DFT results

At the DFT (r2SCAN) level, Nb2Ni3Pt4 [C2/m] shows an Im ε_inter at ħω = 3 eV of 29 and an Im ε_inter at ħω = 5 eV of 8.3.
According to DFT (r2SCAN), BaAg6Se4 [P-6m2] has an Im ε_inter at ħω = 3 eV of 8.8 and an Im ε_inter at ħω = 5 eV of 9.6.
According to DFT (r2SCAN), Pd3Hg intermetallic [I4/mmm] has an Im ε_inter at ħω = 3 eV of 10 and an Im ε_inter at ħω = 5 eV of 5.1.
According to DFT (r2SCAN), Cs2KZnF6 (cesium potassium zinc fluoride) [Fm-3m] has an Im ε_inter at ħω = 0.5 eV of 0.00, an Im ε_inter at ħω = 0.75 eV of 0.01, an Im ε_inter at ħω = 1 eV of 1.0, an Im ε_inter at ħω = 1.25 eV of 1.2, an Im ε_inter at ħω = 1.5 eV of 0.32 and an Im ε_inter at ħω = 2 eV of 0.00.
According to DFT (r2SCAN), BaSn3 intermetallic [R-3m] has an Im ε_inter at ħω = 0.5 eV of 71, an Im ε_inter at ħω = 0.75 eV of 61, an Im ε_inter at ħω = 1 eV of 44, an Im ε_inter at ħω = 1.25 eV of 34, an Im ε_inter at ħω = 1.5 eV of 28 and an Im ε_inter at ħω = 2 eV of 21.
At the DFT (r2SCAN) level, Pt4Sr2GeAs3 [P-4m2] shows an Im ε_inter at ħω = 3 eV of 7.6 and an Im ε_inter at ħω = 5 eV of 6.9.
At the DFT (r2SCAN) level, La2RhCuGe2 (lanthanum rhodium copper germanide) [P-6m2] shows an Im ε_inter at ħω = 0.5 eV of 34, an Im ε_inter at ħω = 0.75 eV of 41, an Im ε_inter at ħω = 1 eV of 48, an Im ε_inter at ħω = 1.25 eV of 22, an Im ε_inter at ħω = 1.5 eV of 21 and an Im ε_inter at ħω = 2 eV of 8.1.
At the DFT (r2SCAN) level, SrMg2Sn intermetallic [P4/nmm] shows an Im ε_inter at ħω = 0.5 eV of 11, an Im ε_inter at ħω = 0.75 eV of 10, an Im ε_inter at ħω = 1 eV of 9.4, an Im ε_inter at ħω = 1.25 eV of 19, an Im ε_inter at ħω = 1.5 eV of 15 and an Im ε_inter at ħω = 2 eV of 30.